DFT results

formula	space group	method	remark	result
Ba4MgGe2N6	Fddd	r2SCAN	-	stiffness coefficient c11 196 GPa; stiffness coefficient c12 31.8 GPa; stiffness coefficient c13 31.1 GPa; stiffness coefficient c22 111 GPa; stiffness coefficient c23 53.2 GPa; stiffness coefficient c33 141 GPa
Y2Mg3Al2	Cmmm	r2SCAN	elastically unstable	stiffness coefficient c44 -17.6 GPa; stiffness coefficient c55 54.4 GPa; stiffness coefficient c66 32.4 GPa
YFeAl3	Pnma	r2SCAN	-	stiffness coefficient c11 164 GPa; stiffness coefficient c12 38.0 GPa; stiffness coefficient c13 52.3 GPa; stiffness coefficient c22 164 GPa; stiffness coefficient c23 61.6 GPa; stiffness coefficient c33 160 GPa
Sc4Pd2PtZn	R-3m	r2SCAN	-	stiffness coefficient c11 170 GPa; stiffness coefficient c12 93.8 GPa; stiffness coefficient c13 83.9 GPa; stiffness coefficient c33 177 GPa; stiffness coefficient c44 30.8 GPa; stiffness coefficient c14 -10.2 GPa